Simulation summary

Task: estimate the LDA result for Cd1 Mg6 Se3 Te4 [R3m].
Answer: conventional cell volume (hexagonal axes) 1259 Å³ and number of formula units Z 3

Task: estimate the r²SCAN result for La2 Mn3 P4 [Ibam].
Answer: conventional cell volume (36 atoms) 720.4 Å³ and volume per atom 20.01 Å³

Task: estimate the MACE-MPA-0 (machine-learned potential) result for B1 C1 Ga2 Zr8 [P422].
Answer: conventional cell volume 218.7 Å³, number of atoms in the cell 12 and volume per atom 18.22 Å³

Task: estimate the optB86b-vdW result for C15 NbCo2 [Fd-3m].
Answer: conventional cell volume (24 atoms) 298.3 Å³

Task: estimate the HSE06 result for As2 Bi2 Cd1 Hg1 [Pm].
Answer: conventional cell volume 164.9 Å³ and number of formula units Z 1

Q: What does PBEsol give for L10 NiFe?
A: The conventional cell volume (Z = 1) is 21.58 Å³ and the volume per atom is 10.79 Å³.

Q: What does r²SCAN give for B1 P1 Si2 [Pmm2]?
A: The conventional cell volume is 62.24 Å³, the number of atoms in the cell is 4 and the volume per atom is 15.56 Å³.

Q: What does r2SCAN+rVV10 give for KDy2Cu3S5 [Cmcm]?
A: The conventional cell volume is 866.8 Å³ and the number of atoms in the cell is 44.

Q: What does BLYP give for Be1 N2 O1 Sr3 [P4/mmm]?
A: The conventional cell volume (7 atoms) is 126.5 Å³ and the volume per atom is 18.07 Å³.

Q: What does HSE06 give for MgTiO3 perovskite [Pnma]?
A: The conventional cell volume is 195.2 Å³ and the number of atoms in the cell is 20.

Task: estimate the r²SCAN result for Sc3Ag3Te4Se2 [C2/m].
Answer: conventional cell volume (Z = 2) 599.7 Å³

Q: What does HSEsol give for Au2 Bi1 Ca2 Sb1 [P-4m2]?
A: The conventional cell volume is 154.5 Å³ and the number of atoms in the cell is 6.